{"compound": "MnLa2O2Cl4", "space_group": "P-4m2, no. 115", "method": "r2SCAN+rVV10", "largest atom-resolved magnetic moment [Bohr magnetons]": 4.26, "magnetization [T]": 0.00, "energy change from FM to the most stable non-FM ordering [meV per magnetic atom]": -63}
{"compound": "lautite (CuAsS)", "system": "Ni at the Cu position, site fraction 1/8", "method": "DFT (PBEsol)", "electronic density of states near the Fermi level (within about 0.4 eV) [states/eV per atom]": 0.178}
{"compound": "ScCsO2", "space_group": "Pna21, no. 33", "method": "r2SCAN+rVV10", "cell volume per atom [Å^3/atom]": 20.6}
{"compound": "HgCdS2", "space_group": "R3m, no. 160", "method": "PET-OMAD-S (machine-learned potential)", "cell volume per atom [Å^3/atom]": 25.0}